DFT results

crystal, symmetry, case, theory, result
HfMoC2, R3m, -, PBEsol+DMFT, γ 0.376 mJ/(mol K²)
Ta3Co8Sn, R3m, -, PBEsol+DMFT, γ 62.82 mJ/(mol K²)
Cu2HgSiTe2Se2, Fmm2, element: Hg, "r²SCAN, harmonic", "ω_upper/ω_lower of the lowest phonon gap (r2SCAN, 1 if none) 1.77; ZPVE (r²SCAN) 26.6 meV per atom; r2SCAN vibrational entropy at 298 K 326.4 J/(mol K); Hg phonon band center from r2SCAN 56 cm⁻¹; ⟨F⟩_Hg (r²SCAN) 59 N/m"
antiperovskite Ti3InN, -, -, DFT (PBEsol), softest optical mode frequency at q = 0 (negative if unstable) 171.1 cm⁻¹; coefficient of linear expansion at 300 K averaged over the three principal axes 7.720 ppm/K; average Grüneisen parameter at 300 K 1.578; constant-pressure heat capacity (Cp) at 300 K 107.10 J/(mol K); S_298.15 125.15 J/(mol K)
Sr2Au3ZnGa4, P-4m2, -, r2SCAN meta-GGA, E_hull 6 meV per atom; cohesive energy per atom 3.26 eV/atom; electronic DOS g(EF) 0.41 per eV per atom; unrenormalized Sommerfeld coefficient γ0 9.6 mJ/(mol K²); mass per unit volume 8.76 g/cm³; heat of formation with spin-orbit effects included -0.607 eV/atom
LaZrNi10, Pmmm, -, r2SCAN meta-GGA, E_hull 20 meV per atom; cohesive energy per atom 4.93 eV/atom; electronic DOS g(EF) 0.71 per eV per atom; unrenormalized Sommerfeld coefficient γ0 20.2 mJ/(mol K²); mass per unit volume 8.54 g/cm³
MgNiIn, P21/m, -, r2SCAN meta-GGA, E_hull 71 meV per atom; cohesive energy per atom 3.07 eV/atom; electronic DOS g(EF) 0.41 per eV per atom; unrenormalized Sommerfeld coefficient γ0 2.91 mJ/(mol K²); mass per unit volume 5.78 g/cm³
B2 YIr, Pm-3m, -, r2SCAN meta-GGA, entropy of lattice vibrations at 50 K 9.4 J/(mol K); entropy of lattice vibrations at 100 K 29.6 J/(mol K); entropy of lattice vibrations at 200 K 59.0 J/(mol K); entropy of lattice vibrations at 298 K 77.8 J/(mol K); entropy of lattice vibrations at 600 K 112.0 J/(mol K); entropy of lattice vibrations at 1000 K 137.4 J/(mol K)
K2ScRuO6, Fm-3m, -, PBEsol+DMFT, γ 12.27 mJ/(mol K²)
Mn2InTaO6, R3, -, r²SCAN+U, entropy of lattice vibrations at 50 K 13 J/(mol K); entropy of lattice vibrations at 100 K 53 J/(mol K); entropy of lattice vibrations at 200 K 140 J/(mol K); entropy of lattice vibrations at 298 K 213 J/(mol K); entropy of lattice vibrations at 600 K 366 J/(mol K); entropy of lattice vibrations at 1000 K 489 J/(mol K)
Ti3CSb, Cmcm, -, r2SCAN meta-GGA, E_hull 0.0 meV per atom; cohesive energy per atom 5.62 eV/atom; electronic DOS g(EF) 0.56 per eV per atom; unrenormalized Sommerfeld coefficient γ0 6.55 mJ/(mol K²); mass per unit volume 6.03 g/cm³; heat of formation with spin-orbit effects included -0.775 eV/atom
Li2Zr2Rh2TlSb, I-42d, temperature: 300, "self-consistent phonons (a learned potential corrected by r²SCAN+rVV10, on DFT's structure as the potential relaxed it when warm)", "SCPH lattice vibrational free energy at 300 K (r2SCAN-corrected machine-learned force field) -8.5 meV per atom; SCPH phonon entropy Sph(300 K) from an ML potential with an r²SCAN correction 240.0 J/(mol K); lowest temperature of dynamical stability from SCPH with an r2SCAN-corrected MLIP 0.0 K; σ^A (300 K, SCPH, r2SCAN-corrected MLIP, no zero-point motion) 0.16"
salesite (Cu(IO3)(OH)), -, -, r²SCAN+rVV10, entropy of lattice vibrations at 50 K 13.3 J/(mol K); entropy of lattice vibrations at 100 K 39.2 J/(mol K); entropy of lattice vibrations at 200 K 91.0 J/(mol K); entropy of lattice vibrations at 298 K 134.4 J/(mol K); entropy of lattice vibrations at 600 K 231.0 J/(mol K); entropy of lattice vibrations at 1000 K 310.8 J/(mol K)
CsMg4B3N6, P-1, element: Cs, "r²SCAN, harmonic", "ω_upper/ω_lower of the lowest phonon gap (r2SCAN, 1 if none) 1.08; ZPVE (r²SCAN) 94.0 meV per atom; r2SCAN vibrational entropy at 298 K 246 J/(mol K); Cs phonon band center from r2SCAN 62 cm⁻¹; ⟨F⟩_Cs (r²SCAN) 39 N/m; single-axis r.m.s. atomic displacement √⟨u²⟩ of Cs at T = 0 K (r2SCAN meta-GGA) 0.0513 Å"
YNi, Pm-3m, -, PBEsol+DMFT, γ 3.852 mJ/(mol K²)
NiCrAsO6, P42nm, -, r²SCAN+U, E_hull 110 meV per atom; electronic DOS g(EF) 0.15 per eV per atom; unrenormalized Sommerfeld coefficient γ0 3.15 mJ/(mol K²); mass per unit volume 5.56 g/cm³
Y12Fe6Ge, Im-3, -, r2SCAN meta-GGA, E_hull 125 meV per atom; cohesive energy per atom 4.29 eV/atom; electronic DOS g(EF) 0.88 per eV per atom; unrenormalized Sommerfeld coefficient γ0 39.3 mJ/(mol K²); mass per unit volume 5.25 g/cm³
V12ZnGa3, Pmmm, -, r2SCAN meta-GGA, E_hull 49 meV per atom; cohesive energy per atom 4.30 eV/atom; electronic DOS g(EF) 1.02 per eV per atom; unrenormalized Sommerfeld coefficient γ0 38.4 mJ/(mol K²); mass per unit volume 6.83 g/cm³
Ba4Pt2In3, C2/m, -, r2SCAN meta-GGA, E_hull 93 meV per atom; cohesive energy per atom 3.62 eV/atom; electronic DOS g(EF) 0.50 per eV per atom; unrenormalized Sommerfeld coefficient γ0 10.62 mJ/(mol K²); mass per unit volume 7.01 g/cm³; heat of formation with spin-orbit effects included -0.636 eV/atom
Nb2CrRh9, P4/mmm, -, r2SCAN meta-GGA, E_hull 24 meV per atom; cohesive energy per atom 5.86 eV/atom; electronic DOS g(EF) 0.69 per eV per atom; unrenormalized Sommerfeld coefficient γ0 19.4 mJ/(mol K²); mass per unit volume 11.37 g/cm³
Ca2Ni4Ga3Sn, P-4m2, -, r2SCAN meta-GGA, E_hull 87 meV per atom; cohesive energy per atom 3.88 eV/atom; electronic DOS g(EF) 0.54 per eV per atom; unrenormalized Sommerfeld coefficient γ0 12.7 mJ/(mol K²); mass per unit volume 6.20 g/cm³; heat of formation with spin-orbit effects included -0.421 eV/atom
Nb3Mn8Ir, P3m1, -, r2SCAN meta-GGA, E_hull 68 meV per atom; cohesive energy per atom 4.45 eV/atom; electronic DOS g(EF) 0.71 per eV per atom; unrenormalized Sommerfeld coefficient γ0 20.0 mJ/(mol K²); mass per unit volume 8.82 g/cm³; heat of formation with spin-orbit effects included -0.097 eV/atom
TiTaCo, Fddd, -, r2SCAN meta-GGA, E_hull 123 meV per atom; cohesive energy per atom 5.94 eV/atom; electronic DOS g(EF) 0.96 per eV per atom; unrenormalized Sommerfeld coefficient γ0 6.75 mJ/(mol K²); mass per unit volume 10.63 g/cm³; heat of formation with spin-orbit effects included -0.158 eV/atom
SrCaCuGe3, Fmmm, -, r2SCAN meta-GGA, E_hull 1 meV per atom; cohesive energy per atom 3.84 eV/atom; electronic DOS g(EF) 0.15 per eV per atom; unrenormalized Sommerfeld coefficient γ0 2.10 mJ/(mol K²); mass per unit volume 4.99 g/cm³